According to DFT (r2SCAN), cerium promethium holmium nitride (Ce₃Pm₂HoN₆) (C2/m) has a μ_tot (excl. Pm 4f and Ho 4f moments) of 0.00 μB per formula unit.